First-principles data

Co$_{8}$Fe$_{3}$Ga$_{4}$Sc (R$\bar{3}$m); r2SCAN; Drude plasma energy ħΩ_p: 4.01 eV; root mean square (RMS) electron velocity on the Fermi surface: 4.17 ×10⁵ m/s; λ × ρ$_{0}$: 14.7 ×10⁻¹⁶ Ω m²; ω$_{p}$,min: 3.37 eV; max. plasma freq.: 4.29 eV; product of resistivity and electron mean free path along the most favourable axis: 13.3 ×10⁻¹⁶ Ω m²
AuBa$_{2}$In$_{4}$Zn$_{3}$ (P$\bar{4}$m2); r2SCAN; Drude plasma energy ħΩ_p: 4.74 eV; root mean square (RMS) electron velocity on the Fermi surface: 6.86 ×10⁵ m/s; λ × ρ$_{0}$: 15.8 ×10⁻¹⁶ Ω m²; ω$_{p}$,min: 3.78 eV; max. plasma freq.: 5.16 eV; product of resistivity and electron mean free path along the most favourable axis: 13.2 ×10⁻¹⁶ Ω m²
CFeRu$_{2}$Zr (P4/mmm); r2SCAN; Drude plasma energy ħΩ_p: 3.53 eV; root mean square (RMS) electron velocity on the Fermi surface: 5.12 ×10⁵ m/s; λ × ρ$_{0}$: 20.9 ×10⁻¹⁶ Ω m²; ω$_{p}$,min: 2.95 eV; max. plasma freq.: 4.46 eV; product of resistivity and electron mean free path along the most favourable axis: 13.6 ×10⁻¹⁶ Ω m²
Pd$_{14}$RhSb (Amm2); r2SCAN; Drude plasma energy ħΩ_p: 3.21 eV; root mean square (RMS) electron velocity on the Fermi surface: 2.23 ×10⁵ m/s; λ × ρ$_{0}$: 13.0 ×10⁻¹⁶ Ω m²; ω$_{p}$,min: 2.53 eV; max. plasma freq.: 3.52 eV; product of resistivity and electron mean free path along the most favourable axis: 10.8 ×10⁻¹⁶ Ω m²